First-principles data

Sr$_{4}$Ni$_{8}$GaSiGe$_{2}$ [#6]; r²SCAN; heat of formation -0.44 eV/atom
InWO$_{3}$ [#14]; r²SCAN; heat of formation -1.84 eV/atom
TiCd$_{2}$Sn [#123]; LAK; heat of formation 0.06 eV/atom
MnSnGeO$_{6}$ [#102]; r2SCAN+U; heat of formation -1.87 eV/atom
NbV [Pm-3m]; r²SCAN; heat of formation 0.03 eV/atom
Sr$_{2}$ZnSn$_{3}$ [#25]; r²SCAN; heat of formation -0.54 eV/atom
NaBi2TaO6 [R3], R3 order with 46% unlike pairs; GGA-PBEsol; heat of formation -1.93 eV/atom
Au$_{4}$Si$_{2}$TeSe$_{5}$ [#8]; HSE; heat of formation -0.15 eV/atom
Sn$_{7}$S$_{3}$Se$_{4}$ [#160]; GGA-PBEsol; heat of formation -0.46 eV/atom
HfIr$_{3}$ [#221]; r²SCAN; heat of formation -0.85 eV/atom
LaYInZn [#216]; RPA@r2SCAN; heat of formation -0.44 eV/atom
C16H15NO3 [P-1]; r2SCAN+rVV10; heat of formation -0.12 eV/atom
CaOBr [#12]; mBEEF (remark: doubtful: it includes the strain energy of another functional's geometry); heat of formation -2.28 eV/atom
CsCuH$_{2}$F$_{8}$ [#12]; r²SCAN; heat of formation -1.62 eV/atom
CsAcTe$_{2}$ [#194]; SevenNet-l3i5 (machine-learned potential); heat of formation -1.51 eV/atom
CePm$_{2}$Sm$_{3}$N$_{6}$ [#12]; r²SCAN; heat of formation -1.72 eV/atom
Tl$_{2}$Pb$_{3}$ZrSe$_{6}$ [#12]; r2SCAN+rVV10; heat of formation -0.82 eV/atom
PbFCl-type BaClF; GGA-PBEsol; heat of formation -3.34 eV/atom
CsHgBrI$_{2}$ [#11]; PET-OMAD-S (machine-learned potential); heat of formation -1.02 eV/atom
Pb$_{2}$ZrO$_{2}$Se$_{2}$ [#139]; GGA-PBEsol; heat of formation -1.59 eV/atom
Mn$_{2}$Rh$_{3}$O$_{8}$H [#166]; r²SCAN; heat of formation -1.33 eV/atom
Ag$_{2}$GaSbSe$_{4}$ [#82]; r2SCAN+rVV10; heat of formation -0.25 eV/atom
CrNb$_{6}$O$_{4}$ [#107]; r²SCAN; heat of formation -1.55 eV/atom
La$_{3}$Be$_{2}$P$_{4}$N$_{11}$ [#100]; r²SCAN; heat of formation -1.21 eV/atom
Sr$_{2}$GdSbO$_{6}$ [#14]; r²SCAN; heat of formation -2.89 eV/atom
MgZrRhIr [F-43m]; r²SCAN; heat of formation -0.85 eV/atom
Mg$_{0.875}$Mn$_{0.125}$Te [#186], randomly mixed alloy; r2SCAN+rVV10; heat of formation -0.96 eV/atom
BaLaNaS3 [Cmcm]; MACE-MPA-0 (machine-learned potential); heat of formation -1.81 eV/atom
TiW$_{3}$ [#123]; HSE; heat of formation 0.01 eV/atom
Zn$_{6}$Hf$_{7}$N$_{14}$ [#143]; r²SCAN; heat of formation -1.06 eV/atom
YPt$_{4}$In [#216]; r²SCAN; heat of formation -0.87 eV/atom
Sc$_{9}$Ga$_{3}$O$_{2}$ [#164]; r²SCAN; heat of formation -1.27 eV/atom